Calculated properties

At the AM05 level, wurtzite AlSb [P63mc] shows a conventional cell volume of 118.6 Å³ and a number of atoms in the cell of 4. At the r2SCAN+rVV10 level, La6CSe3S2 [C2/m] shows a conventional cell volume of 624.7 Å³ and a number of atoms in the cell of 24. According to HSE06, (NH4)2Rb3Al4TaF22 [P1] has a conventional cell volume of 988.8 Å³ and a number of atoms in the cell of 80. According to r2SCAN+D3(BJ), C8H7NTe2 [P21] has a conventional cell volume of 469.9 Å³ and a number of formula units Z of 2. At the r²SCAN level, cadmium monoxide [Pm-3m] shows a conventional cell volume (Z = 1) of 24.10 Å³. At the r²SCAN level, Lu6YO9(OH)3 [P-6] shows a conventional cell volume of 269.7 Å³, a number of formula units Z of 1 and a volume per atom of 12.26 Å³. According to r²SCAN, Hf3PtN [Cmcm] has a conventional cell volume of 329.6 Å³, a number of formula units Z of 4 and a volume per atom of 16.48 Å³. According to MACE-MPA-0 (machine-learned potential), InSc2AlO6 [Cm] has a conventional cell volume of 236.2 Å³ and a number of atoms in the cell of 20. At the PBE level, Sc3CdN [Pm-3m] shows a conventional cell volume of 89.45 Å³ and a number of formula units Z of 1. At the r²SCAN level, Sn2SICl [Pnma] shows a conventional cell volume of 652.8 Å³, a number of atoms in the cell of 20 and a volume per atom of 32.64 Å³. At the PET-OMat-S (machine-learned potential) level, Mg2SnS3 [P-3m1] shows a conventional cell volume of 121.8 Å³ and a number of formula units Z of 1. According to HSE06, Cs2SrMgBi2 [P-4m2] has a conventional cell volume of 266.6 Å³ and a number of formula units Z of 1. At the HSE06 level, Ti6InSn2 [P-62m] shows a conventional cell volume of 168.7 Å³, a number of atoms in the cell of 9 and a volume per atom of 18.75 Å³. At the r²SCAN level, CdSnSi2O7 [C2] shows a conventional cell volume of 263.5 Å³ and a number of formula units Z of 2. According to r²SCAN, CuRhS2 [P2_1/m] has a conventional cell volume (Z = 2) of 144.2 Å³. At the PBEsol level, CdAlSiN3 [P2_1] shows a conventional cell volume of 135.8 Å³ and a number of atoms in the cell of 12. At the r2SCAN+D3(BJ) level, As4S4TeSe [Imm2] shows a conventional cell volume (20 atoms) of 565.1 Å³ and a volume per atom of 28.25 Å³. At the HSE06 level, PtCuNi [P3m1] (remark: doubtful) shows a conventional cell volume of 79.83 Å³, a number of formula units Z of 2 and a volume per atom of 13.30 Å³. According to PBEsol, Ge2Si2C [Imm2] has a conventional cell volume of 337.2 Å³, a number of atoms in the cell of 20 and a volume per atom of 16.86 Å³. According to PBEsol, SiGe3 [P-4m2] has a conventional cell volume of 88.06 Å³, a number of formula units Z of 1 and a volume per atom of 22.01 Å³. According to r²SCAN, L12 Pd3Sn [Pm-3m] has a conventional cell volume of 64.08 Å³, a number of formula units Z of 1 and a volume per atom of 16.02 Å³. According to PBEsol, Mg3PdAl3SnGe [P-6] has a conventional cell volume of 167.4 Å³ and a number of formula units Z of 1. At the rev-vdW-DF2 level, Sn2WMoS8 [P3m1] shows a conventional cell volume (12 atoms) of 240.7 Å³. At the r²SCAN level, Mg4Ni2In3 [C2/m] shows a conventional cell volume of 343.3 Å³ and a number of atoms in the cell of 18.